Simulation summary

Ge2 Pu1 (C2/c) by PBEsol => calculated bandgap energy 0.00 eV
Mg1 Te1 (Pmmn), (010) surface, t_film = 14.0 Å by LDA => conduction band minimum below the vacuum level 3.65 eV
Ag1 In1 La1 (Imm2) by r²SCAN => volume 26.4 Å3/atom
Al1 Rh1 W2 (Pmm2) by PBEsol => near-Fermi-level density of states (DOS, window half-width ≈ 0.2 eV) 0.544 states/eV per atom, avg. Fermi velocity vF 4.006 10⁵ m/s, intraband plasma frequency ωp (isotropic average) 4.665 eV, bulk resistivity × MFP, directional mean 11.77 10⁻¹⁶ Ω m²
B2 Fe5 Mn2 Si1 (P4/mbm) by r²SCAN => net magnetic moment μ 0.34 μB per atom
HgZn3S3Te (R3m), -0.8% biaxial strain in the (0001) plane by Stillinger-Weber (force field) => volume 22.9 Å3/atom
Te (R-3) by r2SCAN+rVV10 => formation energy 0.02 eV per atom; vs measured: Te (amorphous): formation enthalpy = 2.7 kcal/mol (298 K)
B3 Ba1 C2 N1 (C2) by r²SCAN => ρ_calc 3.69 g/cc, ΔE vs. competing phases -6 meV per atom, atomisation energy per atom 6.46 eV per atom
cubic ScAs (100)/tetragonal CdGeAs2 (100) junction by r2SCAN+rVV10 (remark: this method failed a lab check: work of separation) => W_sep 0.648 J/m²
Cu1 Hg1 Ti2 (P4/mmm) by HSE06 (remark: doubtful: the cells may be in different spin or electronic states, so their differences needn't come from the stated change) => near-Fermi-level density of states (DOS, window half-width ≈ 0.4 eV) 0.841 states/eV per atom, ΔE_mix vs. P4/mmm TiHg and P4/mmm TiCu 61.76 meV per atom
Ba4 I2 Sn1 Te1 (P2/m) by r2SCAN+rVV10 => volume 45.2 Å3/atom
HfTiNbAu (P4mm) by r²SCAN => ε2^inter(0.5 eV) 68, ε2^inter(0.75 eV) 51, ε2^inter(1 eV) 43, ε2^inter(1.25 eV) 25, ε2^inter(1.5 eV) 22, ε2^inter(2 eV) 19
B1 Ge2 Zr6 (P-62m) by PBEsol => bulk modulus B 134 GPa
Ca2 Ge3 Ni2 (Cmcm) by r²SCAN => average net Bader charge per Ca atom 1.34 e, average net Bader charge per Ni atom -0.29 e, average net Bader charge per Ge atom -0.70 e
Co4 Cu1 S8 (F-43m) by r²SCAN => color coordinate L* 70, a* value -4, b* -5, CIELAB chroma 6
As1 Sb3 Sn2 Zn2 (C2) by r²SCAN => a-axis lattice constant 13.88 Å, lattice parameter b 6.209 Å, cell length c 6.202 Å, ρ_calc 5.607 g/cc, mean distance to the closest neighbouring atom 2.585 Å, lattice angle β of the conventional cell 116.4 degrees